Simulation summary

| compound | symmetry | method | real part of the dielectric function at 633 nm | optical dielectric constant (imaginary part, 633 nm) |
|---|---|---|---|---|
| monoclinic Mg₄PdBi | C2/c, #15 | r2SCAN | -8.0 | 25 |